Calculated properties

orthorhombic SrNb2O4 (space group Pbcm) by r²SCAN -> cell volume V (Z = 4) 375.2 Å³
orthorhombic Li4Tl(CN2)2(NH2) (space group Cmm2) by r²SCAN+rVV10 -> volume of the unit cell 334.3 Å³, number of formula units Z 2, volume per atom 11.94 Å³
rhombohedral NbBS (space group R-3m) by r²SCAN+rVV10 -> cell volume V (hexagonal axes, Z = 6) 253.8 Å³
orthorhombic Rb2ZrO3 (space group Pnma) by r²SCAN -> unit cell volume (24 atoms) 469.4 Å³, volume per atom 19.56 Å³
CoAgAl2 (space group I-4m2) by EAM (force field) (remark: doubtful: it relaxed to a cell whose proportions differ from the given one's by over 8%) -> conventional cell volume 123.2 Å³, number of formula units Z 2, volume per atom 15.40 Å³
orthorhombic Ce3Ga5 (space group Cmcm) by PBE -> unit cell volume (Z = 4) 725.1 Å³
trigonal Cs2RbPtAu (space group P3m1) by HSEsol -> unit cell volume (5 atoms) 203.6 Å³, volume per atom 40.72 Å³
orthorhombic TbCoSn (space group Pnma) by r²SCAN -> conventional cell volume (12 atoms) 253.3 Å³
hexagonal YInO3 (space group P63cm) by B3LYP -> volume of the unit cell (30 atoms) 429.6 Å³
monoclinic TlNaCdO2 (space group C2/m) by LDA -> volume of the conventional unit cell 338.9 Å³, number of formula units Z 4, volume per atom 16.94 Å³
theta-CuAl2 (space group I4/mcm) by r²SCAN -> volume of the unit cell (12 atoms) 172.8 Å³, volume per atom 14.40 Å³
In2Te (space group Cmcm) by r²SCAN+SOC -> volume of the unit cell 368.6 Å³, number of formula units Z 4
ThCu3 (space group Pmmn) by r²SCAN -> unit cell volume 142.0 Å³, number of atoms in the cell 8
orthorhombic ordered Hf1.5Zr0.5Ni (space group Fmm2) by r²SCAN -> unit cell volume (24 atoms) 428.6 Å³
orthorhombic AlBP2 (space group Pmma) by rev-vdW-DF2 -> cell volume V (Z = 2) 154.0 Å³
Y4Ge2Br3Cl (space group Cm) by r²SCAN+D3(BJ) -> unit cell volume (20 atoms) 565.8 Å³